Calculations on In migration by the interstitial mechanism in ZnTe in F-43m (zinc-blende, charge +3) with r2SCAN meta-GGA (remark: In r2SCAN a form with the displaced host atom further from the guest, or the host further rearranged, lies up to 0.9 eV below the lowest compact form) yield a migration barrier in all three dimensions of 0.57 eV. With r2SCAN meta-GGA, we obtain for the Co-Ga compound Co3Ga2 in #123 an atomic volume of 11.6 Å^3/atom. Calculations on the barium palladium silver silicide Ba2Pd6AgSi in #12 with r2SCAN meta-GGA yield an elastic stiffness constant C11 of 111 GPa, an elastic stiffness constant C12 of 62.1 GPa, an elastic stiffness constant C13 of 58.3 GPa, an elastic stiffness constant C22 of 119 GPa, an elastic stiffness constant C23 of 55.4 GPa and an elastic stiffness constant C33 of 106 GPa. Calculations on Fe3C-type Pt3Si with r2SCAN+SOC (remark: The undoped crystal's own electrons and holes change the coefficient by 10 μV/K or more up to 10²¹ per cm³ at 300 K, up to 10²¹ at 600 K and up to 10²¹ at 900 K, and the second set's often at heavier doping and lower temperature too. Those values hang on the overlap, and on giving electrons and holes the same relaxation time) yield a S_undoped(300 K) of 4 μV K⁻¹, a S_undoped(600 K) of 6 μV K⁻¹ and a S_undoped(900 K) of 4 μV K⁻¹. With r2SCAN meta-GGA, we obtain for NaBiRhO4 in Imma a calculated band gap Eg of 0.00 eV. Calculations on TiGe2O6 in #15 with r2SCAN meta-GGA yield an electron-phonon contribution to the band gap temperature coefficient at 300 K (fixed lattice) of -1.00 meV/K, an explicit (electron-phonon) part of the zero-point shift of Eg of -630 meV and an explicit electron-phonon contribution to the Eg shift at 300 K (zero-point plus thermal) of -814 meV. Calculations on the chromium arsenide Cr2As in #129 with r2SCAN meta-GGA yield a root-mean-square displacement of Cr along one axis at 298 K of 0.089 Å and a root-mean-square displacement of As along one axis at 298 K of 0.080 Å. Calculations on holes in hexagonal Na3Sb in P63/mmc with r2SCAN+SOC (remark: The undoped crystal's own electrons and holes change the coefficient by 10 μV/K or more up to 10¹⁸ per cm³ at 900 K, and the second set's often at heavier doping and lower temperature too. Those values hang on the gap, and on giving electrons and holes the same relaxation time. r2SCAN usually makes a gap too narrow. HSE06 gives these bands a gap of 0.85 eV) yield a Seebeck coefficient at 900 K and a carrier concentration of 1e+18 cm⁻³ of 442 μV K⁻¹, a Seebeck coefficient at 900 K and a carrier concentration of 1e+19 cm⁻³ of 508 μV K⁻¹, a Seebeck coefficient at 900 K and a carrier concentration of 1e+20 cm⁻³ of 319 μV K⁻¹ and a Seebeck coefficient at 900 K and a carrier concentration of 1e+21 cm⁻³ of 154 μV K⁻¹. Calculations on holes in silver cadmium indium selenide AgCdInSe3 in #8 with HSE06+SOC yield a Seebeck coefficient at 900 K and a carrier concentration of 1e+18 cm⁻³ of 256 μV K⁻¹, a Seebeck coefficient at 900 K and a carrier concentration of 1e+19 cm⁻³ of 446 μV K⁻¹, a Seebeck coefficient at 900 K and a carrier concentration of 1e+20 cm⁻³ of 257 μV K⁻¹ and a Seebeck coefficient at 900 K and a carrier concentration of 1e+21 cm⁻³ of 86 μV K⁻¹. Calculations on amorphous 41.8La2O3-58.2TiO2 (mol%) with r2SCAN+rVV10 (remark: a learned potential made the glass) yield a harmonic cV at 500 K of 0.476 J g⁻¹ K⁻¹ and a harmonic cV at 600 K of 0.489 J g⁻¹ K⁻¹. Calculations on the copper gallium selenide CuGa2Se4 in #121 with r2SCAN meta-GGA yield a reflectance at a wavelength of 450 nm of 22 %, a reflectance at a wavelength of 550 nm of 16 %, a reflectance at a wavelength of 633 nm of 14 % and a reflectance at a wavelength of 650 nm of 13 %. With r2SCAN meta-GGA, we obtain for a (0001) slab of Mg-Zr compound MgZr2 in #166 (top layer a half-occupied layer of Mg, then Zr) a Mg surface-atom displacement along the outward normal, referenced to the slab center of -0.32 Å.